Calculated properties

- LiMg2Rh (Fm-3m): r2SCAN rhodium 4d density of states at the Fermi energy per eV per rhodium atom 0.35
- CrTaTi (Imma, No. 74): r2SCAN titanium 3d density of states at the Fermi energy per eV per titanium atom 1.42, tantalum 5d density of states at the Fermi energy per eV per tantalum atom 0.68, chromium 3d density of states at the Fermi energy per eV per chromium atom 1.10
- Zn₄Cu₄Pt (I4/mmm, No. 139): r2SCAN platinum 5d density of states at the Fermi energy per eV per platinum atom 0.28, copper 3d density of states at the Fermi energy per eV per copper atom 0.10, zinc 3d density of states at the Fermi energy per eV per zinc atom 0.008
- Pt₃Ir₂La₈ (C2/m, No. 12): r2SCAN lanthanum 5d density of states at the Fermi energy per eV per lanthanum atom 0.86, lanthanum 4f density of states at the Fermi energy per eV per lanthanum atom 0.084, iridium 5d density of states at the Fermi energy per eV per iridium atom 0.083, platinum 5d density of states at the Fermi energy per eV per platinum atom 0.067
- InNiLa₄ (P2₁/m, No. 11): r2SCAN lanthanum 5d density of states at the Fermi energy per eV per lanthanum atom 0.87, lanthanum 4f density of states at the Fermi energy per eV per lanthanum atom 0.090, nickel 3d density of states at the Fermi energy per eV per nickel atom 0.25, indium 5s density of states at the Fermi energy per eV per indium atom 0.032, indium 5p density of states at the Fermi energy per eV per indium atom 0.55
- Ga₃Ni₁₂Ti (P4/mmm, No. 123): r2SCAN titanium 3d density of states at the Fermi energy per eV per titanium atom 0.24, nickel 3d density of states at the Fermi energy per eV per nickel atom 0.68, gallium 4s density of states at the Fermi energy per eV per gallium atom 0.065, gallium 4p density of states at the Fermi energy per eV per gallium atom 0.12
- Sr3Au4In (Immm): r2SCAN strontium 4d density of states at the Fermi energy per eV per strontium atom 0.49, gold 5d density of states at the Fermi energy per eV per gold atom 0.048, indium 5s density of states at the Fermi energy per eV per indium atom 0.074, indium 5p density of states at the Fermi energy per eV per indium atom 0.67
- Co₃Yb (R3̄m, No. 166): r2SCAN ytterbium 5d density of states at the Fermi energy per eV per ytterbium atom 0.30, ytterbium 4f density of states at the Fermi energy per eV per ytterbium atom 1.39, cobalt 3d density of states at the Fermi energy per eV per cobalt atom 0.68
- Al₄NiSr₂Ge₂ (I4/mmm, No. 139): r2SCAN strontium 4d density of states at the Fermi energy per eV per strontium atom 0.31, nickel 3d density of states at the Fermi energy per eV per nickel atom 0.14, aluminum 3p density of states at the Fermi energy per eV per aluminum atom 0.081, germanium 4s density of states at the Fermi energy per eV per germanium atom 0.018, germanium 4p density of states at the Fermi energy per eV per germanium atom 0.16
- Co₂Fe (C2/m, No. 12): r2SCAN iron 3d density of states at the Fermi energy per eV per iron atom 0.36, cobalt 3d density of states at the Fermi energy per eV per cobalt atom 0.68
- Ca2Pd6ZnB (R-3m): r2SCAN calcium 3d density of states at the Fermi energy per eV per calcium atom 0.17, palladium 4d density of states at the Fermi energy per eV per palladium atom 0.12, zinc 3d density of states at the Fermi energy per eV per zinc atom 0.006, boron 2p density of states at the Fermi energy per eV per boron atom 0.38
- Ga₄ZnLa (P6/mmm, No. 191): r2SCAN lanthanum 5d density of states at the Fermi energy per eV per lanthanum atom 0.55, lanthanum 4f density of states at the Fermi energy per eV per lanthanum atom 0.063, zinc 3d density of states at the Fermi energy per eV per zinc atom 0.012, gallium 4s density of states at the Fermi energy per eV per gallium atom 0.055, gallium 4p density of states at the Fermi energy per eV per gallium atom 0.23
- Sr3Ag2Si4 (C2/m): r2SCAN strontium 4d density of states at the Fermi energy per eV per strontium atom 0.49, silver 4d density of states at the Fermi energy per eV per silver atom 0.071, silicon 3p density of states at the Fermi energy per eV per silicon atom 0.41
- Fe₂Eu₂LiN₃ (C2/c, No. 15): r2SCAN europium 5d density of states at the Fermi energy per eV per europium atom 0.084, europium 4f density of states at the Fermi energy per eV per europium atom 0.47, iron 3d density of states at the Fermi energy per eV per iron atom 0.069, nitrogen 2p density of states at the Fermi energy per eV per nitrogen atom 0.039
- In₂AgCu (Imm2, No. 44): r2SCAN copper 3d density of states at the Fermi energy per eV per copper atom 0.084, silver 4d density of states at the Fermi energy per eV per silver atom 0.043, indium 5s density of states at the Fermi energy per eV per indium atom 0.10, indium 5p density of states at the Fermi energy per eV per indium atom 0.32
- Sn₈MgSr₂ (P4/mmm, No. 123): r2SCAN strontium 4d density of states at the Fermi energy per eV per strontium atom 0.32, tin 5s density of states at the Fermi energy per eV per tin atom 0.087, tin 5p density of states at the Fermi energy per eV per tin atom 0.56